Task: estimate the DFT-r2SCAN result for Sc5Se4 [I4/m].
Answer: atomic volume 23.2 Å^3/atom

Task: estimate the HSE06+BSE result for Li2O [Pnma].
Answer: binding energy of the lowest Q = 0 exciton 1.292 eV, lowest dipole-allowed exciton energy 6.191 eV, onset energy of strong light absorption (abs. coeff. 10/μm) 5.966 eV, optical reflectivity at a wavelength of 589 nm 8.385 % and n at 589 nm 1.815
When Li2O (Fm-3m) is measured, the refractive index is 1.644 (at 589.3 nm, 293 K).

Q: What does DFT-r2SCAN give for the (10-11) surface of BaCa2Mg9 [R-3m] (ending in Ca over Mg and, on the other side, ending in Mg over 2 Mg, Mg and 2 Mg)?
A: The mean E_surf is 0.70 J m-2 and the average isotropic surface stress (positive = tensile) is 0.3 N/m.

Task: estimate the DFT-PBEsol result for BaSc2HfO6 [P4/mmm, #123] (remark: doubtful).
Answer: harmonic average of the effective mass of holes over crystal directions 0.992 m₀

Task: estimate the r²SCAN+rVV10 with HSE06 band edges result for a Li dopant on a Mg site (LiMg) in MgGa2SnAs4 [I-42m, #121].
Answer: (0/-) defect level above the top of the valence band 0.03 eV and (0/-) defect level below the bottom of the conduction band 1.14 eV

Q: What does DFT-r2SCAN give for the (110) surface plane of magnesium fluoride (MgF2) [Pbcn, #60] (top layer F, then Mg)?
A: The outward displacement of the outermost F atoms relative to the slab centre is 0.36 Å.

Q: What does DFT-HSE06 give for Ti on Hf's site next to a vacancy of Hf in monoclinic HfO2 [P21/c] (remark: some electrons of Ti_Hf–v_Hf(-5) may be the host's own; Ti_Hf–v_Hf(-5) may not be converged; Ti_Hf–v_Hf can rearrange into a lower defect; v_Hf(-4) may not be converged)?
A: The pairing energy (Fermi energy at the conduction band edge, positive means attraction) is -0.96 eV.

Task: estimate the DFT-r2SCAN result for CaInSn [P21/c, #14].
Answer: ΔEf -0.50 eV atom⁻¹

Task: estimate the r²SCAN+U result for Mg4Mo2O9 [C2/c, #15].
Answer: shear modulus μ 72.4 GPa, E 188 GPa, negative ratio of transverse to axial strain 0.30, D_calc 4.51 g/cc, modulus of hydrostatic compression 155 GPa and universal anisotropy 0.36

Q: What does r²SCAN+U give for LuNi7O12 [Im-3, #204]?
A: The CIELAB lightness is 59, the CIELAB a* is 5, the colour coordinate b* is -2 and the C*ab is 6.

Q: What does DFT-r2SCAN give for Ba2MgPtAu [P4/nmm, #129]?
A: The interband part of Im ε(ω) at a photon energy of 3 eV is 5.7 and the interband part of Im ε(ω) at a photon energy of 5 eV is 4.5.

Q: What does AM05 give for PtCo2Cu3 [P-6m2] (remark: doubtful: it includes the strain energy of another functional's geometry)?
A: The ΔEf is 0.14 eV atom⁻¹.